Computed values

ordered Hf0.5Zr0.5Fe2 (F-43m)
functional: PBEsol+DMFT
coefficient of the T-linear term in the electronic heat capacity: 34.14 mJ/(mol K²)

LaSnOTe2 (P4/nmm)
functional: r2SCAN+rVV10
distance to the convex hull: 41 meV/atom
E_coh per atom: 4.86 eV per atom
D(E_F): 0.19 per eV per atom
band value of the electronic specific heat coefficient: 2.20 mJ/(mol K²)
density: 6.26 g/cm3
ΔE_f with SOC: -1.746 eV per atom

Li4Np3VSe8 (R-3m)
functional: DFT (r2SCAN)
distance to the convex hull: 22 meV/atom
E_coh per atom: 4.36 eV per atom
D(E_F): 0.20 per eV per atom
band value of the electronic specific heat coefficient: 7.7 mJ/(mol K²)
density: 6.41 g/cm3
ΔE_f with SOC: -1.567 eV per atom

CuC2N3 (copper(I) dicyanamide) (Cmcm)
functional: r2SCAN+rVV10
heat capacity C_v at 50 K: 28.2 J/(mol K)
heat capacity C_v at 100 K: 51.6 J/(mol K)
heat capacity C_v at 200 K: 81.6 J/(mol K)
heat capacity C_v at 298 K: 98.4 J/(mol K)
heat capacity C_v at 600 K: 120.6 J/(mol K)
heat capacity C_v at 1000 K: 133.8 J/(mol K)

CuSb2 (P-3m1)
functional: r2SCAN+rVV10
distance to the convex hull: 109 meV/atom
E_coh per atom: 3.13 eV per atom
D(E_F): 0.43 per eV per atom
band value of the electronic specific heat coefficient: 3.06 mJ/(mol K²)
density: 7.56 g/cm3
ΔE_f with SOC: 0.110 eV per atom

CaZrGe2O7 (C2), element: Ca
functional: r2SCAN, harmonic
r2SCAN ratio of the top to the bottom of the first phonon gap (1 if gapless): 1.24
zero-point energy E_ZP from r2SCAN phonons: 71.6 meV/atom
lattice vibrational entropy (r2SCAN, T = 298 K): 214 J/(mol K)
centroid of the Ca-projected phonon DOS calculated with r2SCAN: 206 1/cm
Ca-sublattice mean force constant at the r2SCAN level: 133 N/m

LaGa2Ge2 (P-3m1)
functional: DFT (r2SCAN)
distance to the convex hull: 38 meV/atom
E_coh per atom: 3.97 eV per atom
D(E_F): 0.34 per eV per atom
band value of the electronic specific heat coefficient: 4.00 mJ/(mol K²)
density: 6.17 g/cm3

Cu3BS4 (I-42m)
functional: PBEsol+DMFT
coefficient of the T-linear term in the electronic heat capacity: 11.776 mJ/(mol K²)

TiCuAgF8 (P3m1), under 12 GPa
functional: PBEsol+DMFT
coefficient of the T-linear term in the electronic heat capacity: 31.58 mJ/(mol K²)

LiMgCuAl (F-43m)
functional: r2SCAN, harmonic, at constant volume
C_V(298 K) from r2SCAN harmonic phonons: 87.6 J/(mol K)

half-Heusler MgCuBi (F-43m)
functional: DFT (r2SCAN)
heat capacity C_v at 50 K: 29.1 J/(mol K)
heat capacity C_v at 100 K: 54.3 J/(mol K)
heat capacity C_v at 200 K: 68.4 J/(mol K)
heat capacity C_v at 298 K: 71.7 J/(mol K)
heat capacity C_v at 600 K: 74.1 J/(mol K)
heat capacity C_v at 1000 K: 74.7 J/(mol K)

Pt4Zn3Al (I4/mmm)
functional: DFT (r2SCAN)
distance to the convex hull: 2 meV/atom
E_coh per atom: 4.60 eV per atom
D(E_F): 0.19 per eV per atom
band value of the electronic specific heat coefficient: 3.52 mJ/(mol K²)
density: 14.69 g/cm3
ΔE_f with SOC: -0.724 eV per atom